r2SCAN with spin–orbit coupling run on SSc4Se5 (space group #12), p-type transport (remark: The undoped crystal's own electrons and holes change the coefficient by 10 μV/K or more up to 10²⁰ per cm³ at 300 K, up to 10²⁰ at 600 K and up to 10²¹ at 900 K, and the second set's often at heavier doping and lower temperature too. Those values, of which some even have their sign reversed, hang on the overlap, and on giving electrons and holes the same relaxation time. r2SCAN can close a real gap. HSE06 gives these bands a gap of 0.40 eV) finished: Seebeck coefficient at 300 K and a carrier concentration of 1e+18 cm⁻³ = -30 uV/K, Seebeck coefficient at 300 K and a carrier concentration of 1e+19 cm⁻³ = -20 uV/K, Seebeck coefficient at 300 K and a carrier concentration of 1e+20 cm⁻³ = 63 uV/K, Seebeck coefficient at 300 K and a carrier concentration of 1e+21 cm⁻³ = 39 uV/K
r2SCAN with spin–orbit coupling run on Ag2Ba2HfSe5 (space group #12), p-type transport (remark: The undoped crystal's own electrons and holes change the coefficient by 10 μV/K or more up to 10¹⁸ per cm³ at 600 K and up to 10¹⁹ at 900 K, and the second set's often at heavier doping and lower temperature too. Those values, of which some even have their sign reversed, hang on the gap, and on giving electrons and holes the same relaxation time. r2SCAN usually makes a gap too narrow. HSE06 gives these bands a gap of 0.85 eV) finished: Seebeck coefficient at 300 K and a carrier concentration of 1e+18 cm⁻³ = 396 uV/K, Seebeck coefficient at 300 K and a carrier concentration of 1e+19 cm⁻³ = 208 uV/K, Seebeck coefficient at 300 K and a carrier concentration of 1e+20 cm⁻³ = 72 uV/K, Seebeck coefficient at 300 K and a carrier concentration of 1e+21 cm⁻³ = 34 uV/K
HSE06 with spin–orbit coupling run on inverse perovskite Ba3OSi, n-type carriers finished: Seebeck coefficient at 300 K and a carrier concentration of 1e+18 cm⁻³ = -381 uV/K, Seebeck coefficient at 300 K and a carrier concentration of 1e+19 cm⁻³ = -196 uV/K, Seebeck coefficient at 300 K and a carrier concentration of 1e+20 cm⁻³ = -75 uV/K, Seebeck coefficient at 300 K and a carrier concentration of 1e+21 cm⁻³ = -33 uV/K
r2SCAN with spin–orbit coupling run on GeSeS (space group P21/c), holes finished: Seebeck coefficient at 300 K and a carrier concentration of 1e+18 cm⁻³ = 556 uV/K, Seebeck coefficient at 300 K and a carrier concentration of 1e+19 cm⁻³ = 366 uV/K, Seebeck coefficient at 300 K and a carrier concentration of 1e+20 cm⁻³ = 223 uV/K, Seebeck coefficient at 300 K and a carrier concentration of 1e+21 cm⁻³ = 124 uV/K